Simulation summary

compound & space group & case & functional & result & measured \\
\hline
NiCoRhO4 & P4122 & at 600 K & r2SCAN+U & lattice thermal conductivity (a) 8.3 W/(m K); lattice thermal conductivity (b) 8.3 W/(m K); lattice thermal conductivity (c) 7.9 W/(m K) & - \\
K2GeAs2 & Ibam & at 300 K & r2SCAN+rVV10 & lattice thermal conductivity 1.5 W/(m K); isotopically pure lattice thermal conductivity 1.5 W/(m K); lattice thermal conductivity in 100 nm grains 1.2 W/(m K); lattice thermal diffusivity 1.1 mm²/s; isochoric heat capacity 1.32 MJ/(m³ K); heat capacity weighted anharmonic linewidth percent of frequency 3.0 & - \\
AuRbCl₄ & No. 15 & 300 K & r2SCAN+rVV10 & lattice thermal conductivity 0.46 W/(m K); isotopically pure lattice thermal conductivity 0.46 W/(m K); lattice thermal conductivity in 100 nm grains 0.42 W/(m K); lattice thermal diffusivity 0.33 mm²/s; isochoric heat capacity 1.38 MJ/(m³ K); heat capacity weighted anharmonic linewidth percent of frequency 6.8 & - \\
PtP₂S₆ & No. 146 & 600 K & r2SCAN+rVV10 & lattice thermal conductivity (a) 7.1 W/(m K); lattice thermal conductivity (b) 7.1 W/(m K); lattice thermal conductivity (c) 1.1 W/(m K) & - \\
ScLuO₃ & No. 185 & 300 K & r2SCAN meta-GGA & lattice thermal conductivity 9.4 W/(m K); isotopically pure lattice thermal conductivity 9.4 W/(m K); lattice thermal conductivity in 100 nm grains 5.3 W/(m K); lattice thermal diffusivity 3.7 mm²/s; isochoric heat capacity 2.51 MJ/(m³ K); heat capacity weighted anharmonic linewidth percent of frequency 2.0 & ScLuO3 (cubic sesquioxide, Ia-3): thermal conductivity 3.9 W/(m K) (single crystal, undoped) \\
IrP3O9 & P-1 & at 300 K & r2SCAN meta-GGA & lattice thermal conductivity (a) 6.4 W/(m K); lattice thermal conductivity (b) 5.0 W/(m K); lattice thermal conductivity (c) 6.7 W/(m K) & - \\
Al₃O₃N & No. 166 & 300 K & r2SCAN meta-GGA & lattice thermal conductivity 42 W/(m K); isotopically pure lattice thermal conductivity 42 W/(m K); lattice thermal conductivity in 100 nm grains 21 W/(m K); lattice thermal diffusivity 15 mm²/s; isochoric heat capacity 2.89 MJ/(m³ K); heat capacity weighted anharmonic linewidth percent of frequency 0.64 & - \\
IrTiBaO₆ & No. 149 & 600 K & r2SCAN meta-GGA & lattice thermal conductivity 1.8 W/(m K); isotopically pure lattice thermal conductivity 1.8 W/(m K); lattice thermal conductivity in 100 nm grains 1.6 W/(m K); lattice thermal diffusivity 0.70 mm²/s; isochoric heat capacity 2.57 MJ/(m³ K); heat capacity weighted anharmonic linewidth percent of frequency 7.2 & - \\